We ran rigid-ion Morse (force field) on MgZn$_{3}$O$_{4}$ (No. 221) and found that its unit cell volume is 73.37 Å³ and its number of formula units Z is 1.